Calculated properties

1. tetragonal ILuO4Sb2 [P4/mmm]: r²SCAN Vzz(Lu) -5.05 ×10²¹ V/m², quadrupole asymmetry parameter for lutetium 0.00, magnitude of e²qQ/h at the Lu site 426 MHz, highest nuclear quadrupole resonance frequency of lutetium 91.3 MHz, Vzz(Sb) -16.8 ×10²¹ V/m², quadrupole asymmetry parameter for antimony 0.00
2. ZnCoGeO4 [P4122]: HSE calculated band gap 3.4 eV